Calculated properties

Cu2Te3Zr (C2/m), P = 4 GPa
functional: r2SCAN-L
density of states within about 0.4 eV of the Fermi level: 0.119 states/eV per atom

CoCr3Li3O8 (R-3m)
functional: r2SCAN+U
volume: 9 Å³/atom

K2NiF4-type MnO4Sr2
functional: HSE
computed least direct gap: 2.36 eV

Mo(S1−xOx)2 (x = 0.2565) (R3m), random solid solution
functional: HSE
computed band gap: 1.4 eV